We ran PBEsol on Cd$_{2}$Pb$_{3}$S$_{3}$Se$_{2}$ in Imm2, #44 and found that its atomic volume is 24 Å3/atom. We ran r2SCAN on Ti5Mn4Ir in P4/mmm and found that its resistivity × MFP, worst axis is 57.8 ×10⁻¹⁶ Ω m². We ran HSE06 on CuAl$_{2}$AsS$_{2}$ in I$\bar{4}$m2, #119 and found that its lowest zone-centre optic mode frequency (negative when imaginary) is 80.38 1/cm. When neutral $\mathrm{V_{O}}$ in RbBe$_{2}$(BO$_{3}$)F$_{2}$ in R$\bar{3}$c, #167 (O-rich) is calculated with r2SCAN, the formation energy before relaxation is 7.54 eV and the ΔM$_{tot}$ is 0.0 μB. When $\mathrm{Zr_{Nd}}$ in LiTlNd$_{2}$Mo$_{4}$O$_{16}$ in C2/c, #15 is calculated with r²SCAN with HSE06 band edges (remark: further charges may be stable), the number of unpaired electrons outside 4f shells in charge state +1 is 0.00 and the number of unpaired electrons outside 4f shells in charge state 0 is 1. When SrY4S5 in C2/m is calculated with r2SCAN, the B$_{0}$ is 85 GPa. We ran r²SCAN+rVV10 on C$_{12}$H$_{12}$CuN$_{2}$O$_{2}$S in P$\bar{1}$, #2 and found that its magnitude of e²qQ/h at the S site is 35.4 MHz and its highest-frequency S NQR line is 17.7 MHz. We ran r2SCAN on SrGa$_{2}$O$_{4}$ in Fd$\bar{3}$m, #227 (on the lattice of SrSc2O4) and found that its lowest zone-centre optic mode frequency (negative when imaginary) is -116.1 1/cm, its orientationally averaged electronic relative permittivity ε$_{r}$,∞ is 4.018, its long-wavelength index of refraction (isotropic average) is 2.005 and its optical birefringence (extraordinary minus ordinary) is 0.000. When the 121Sb Mössbauer spectrum of Sb2O5 in Pbam is calculated with r2SCAN, the δ(Sb) relative to InSb is 9.11 mm/s, the Sb quadrupole interaction eQV_zz is 5.54 mm/s, the EFG V$_{zz}$ (Sb) is -12.6 ×10²¹ V/m² and the Sb quadrupolar asymmetry parameter η$_{Q}$ is 0.58. We ran r2SCAN on the (1 1 0) NaS$_{2}$ surface in I$\bar{4}$2d, #122 (S termination above 2 S) and found that its surface energy per unit area is 0.3 J/m2. We ran r2SCAN on Cu$_{12}$Ga$_{3}$Ge in P4/mmm, #123 and found that its shear modulus is 49 GPa and its elastic modulus is 132 GPa. When ordered MoTe$_{1.5}$Se$_{0.5}$ in P$\bar{6}$m2, #187 (at 600 K) is calculated with r²SCAN+rVV10, the frequency below which phonons contribute 50% of κ$_{L}$ in 100 nm grains is 65 1/cm and the frequency below which phonons contribute 90% of κ$_{L}$ in 100 nm grains is 112 1/cm. When Mn4Pt15Ga in P4/mmm is calculated with r2SCAN, the Mn-3d N(E$_{F}$) per eV per Mn atom is 0.21, the Pt-5d N(E$_{F}$) per eV per Pt atom is 0.80, the Ga-4s N(E$_{F}$) per eV per Ga atom is 0.13 and the Ga-4p N(E$_{F}$) per eV per Ga atom is 0.097. When KNiGaF6 in P312 (spins 120° spiral) is calculated with HSE06, the total magnetic moment per atom is 0.0 μ_B/atom. We ran r²SCAN+D3(BJ) on TaW$_{2}$SnS$_{8}$ in P3m1, #156 (+3% uniaxial strain along [11-20]) and found that its lattice constant a is 3.308 Å, its cell parameter along the c axis is 24.46 Å, its ρ is 6.495 g/cm^3, its average nearest-neighbour interatomic distance is 2.455 Å, its shortest center-to-vertex distance in the Sn coordination polyhedron is 2.516 Å and its longest Sn bond length in the first coordination shell is 2.536 Å. We ran r²SCAN+rVV10 on CsZnSbSe3 in P21/m and found that its average Bader volume of Cs is 37.5 Å³, its average Bader volume of Zn is 14.3 Å³, its average Bader volume of Sb is 22.5 Å³ and its average Bader volume of Se is 35.6 Å³. When Ge$_{2}$ScSbSe$_{5}$ in R3m, #160 is calculated with r²SCAN+rVV10, the elastic stiffness c44 is 13.32 GPa and the Poisson's ratio (Hill) is 0.275. We ran r²SCAN + spin-orbit coupling on free holes in Zr$_{3}$Al$_{4}$C$_{6}$ in R$\bar{3}$m, #166 (remark: The undoped crystal's own electrons and holes change the coefficient by 10 μV/K or more up to 10²¹ per cm³ at 300 K, up to 10²¹ at 600 K and up to 10²¹ at 900 K, and the second set's often at heavier doping and lower temperature too. Those values hang on the overlap, and on giving electrons and holes the same relaxation time. r2SCAN can close a real gap. HSE06 gives these bands no gap) and found that its largest ratio of power factor to scattering time at 600 K is 0.62 ×10¹⁰ W/(m K² s) and its largest ratio of power factor to scattering time at 900 K is 0.67 ×10¹⁰ W/(m K² s). We ran HSE06 + spin-orbit coupling on conduction electrons in huntite-type YAl$_{3}$(BO$_{3}$)$_{4}$ and found that its thermoelectric power (TEP) at 300 K with doping of 1e+18 per cubic centimetre is -704 uV/K, its thermoelectric power (TEP) at 300 K with doping of 1e+19 per cubic centimetre is -506 uV/K, its thermoelectric power (TEP) at 300 K with doping of 1e+20 per cubic centimetre is -309 uV/K and its thermoelectric power (TEP) at 300 K with doping of 1e+21 per cubic centimetre is -122 uV/K. We ran r2SCAN on the (1 1 2) YCu$_{2}$Ge$_{2}$ surface in I4/mmm, #139 and found that its WF is 4.3 eV. When SnTe2 in R-3m is calculated with r²SCAN+rVV10, the exfoliation energy normalised by in-plane area is 18.9 meV/Å^2, the E$_{exf}$ is 95 meV/atom, the Φ$_{monolayer}$ is 5.33 eV, the layer thickness z$_{max}$ − z$_{min}$ from atomic coordinates is 3.50 Å and the monolayer strain on release from the crystal is -2.0 %. When a SnO$_{2}$(110)/MgSb$_{2}$O$_{6}$(001) heterostructure, coincidence cell 2 is calculated with r²SCAN+rVV10 with HSE06 band edges, the valence band offset E$_{v}$(SnO$_{2}$) − E$_{v}$(MgSb$_{2}$O$_{6}$) is -0.376 eV and the conduction band offset E$_{c}$(SnO$_{2}$) − E$_{c}$(MgSb$_{2}$O$_{6}$) is -0.796 eV. When the TaGe$_{2}$(10$\bar{1}$0)/orthorhombic perovskite BaTiO$_{3}$(010) interface is calculated with r²SCAN+rVV10, the shortest distance across the interface is 1.87 Å and the dipole-induced potential shift at the interface is 0.38 eV. When YZrFe4Si4 in P4/mmm is calculated with r²SCAN + spin-orbit coupling, the magnetic polarization J (spin only) is 0.79 T. We ran r2SCAN on Ho$_{3}$Pd$_{2}$Ga$_{9}$ in Immm, #71 and found that its perceptual lightness L* is 83, its a* is 0.00, its b* is 3 and its C* (CIELAB color) is 3. We ran r2SCAN on Mn2NiZnN in P4/mmm and found that its mean net atomic charge of Mn from Bader analysis is 0.80 e, its mean net atomic charge of Ni from Bader analysis is 0.13 e, its mean net atomic charge of Zn from Bader analysis is -0.21 e and its mean net atomic charge of N from Bader analysis is -1.52 e. We ran r2SCAN on MgTiPdAu in F-43m and found that its B$_{0}$ is 134 GPa. When LaTi$_{4}$Pd$_{2}$ in Pmmn, #59 is calculated with r2SCAN, the maximum atomic magnetic moment μ$_{max}$ is 0.76 μB, the J$_{s}$ is 0.00 T and the Fermi-level spin polarization magnitude is 0.00 %. We ran HSE06 on C4H7AsO2S2 in P212121 and found that its calculated smallest valence-to-conduction band separation at the same k-point is 4.58 eV and its calculated band gap including spin-orbit coupling is 4.56 eV. When amorphous Zn$_{0.79}$In$_{0.13}$Mg$_{0.08}$O$_{1.065}$ is calculated with r²SCAN+rVV10 (remark: a learned potential made the glass), the Cahill-Pohl lower limit to the thermal conductivity at 300 K is 0.96 W/m-K, the high-temperature limit of the Cahill-Pohl minimum thermal conductivity is 1.1 W/m-K, the longitudinal acoustic velocity is 5.31 km s⁻¹ and the transverse elastic wave velocity is 2.55 km s⁻¹. We ran r2SCAN on Ti3NbAl2 in P-3m1 and found that its interband contribution to ε$_{2}$ at 3 eV is 19 and its interband contribution to ε$_{2}$ at 5 eV is 6.6. We ran r2SCAN on TaCrPt$_{6}$ in P4/mmm, #123 and found that its absorption cross section per unit volume of a small sphere in water from 400 to 700 nm is 8.7 μm²/μm³ and its absorption cross section per unit volume of a small sphere in water from 700 to 1350 nm is 3.0 μm²/μm³.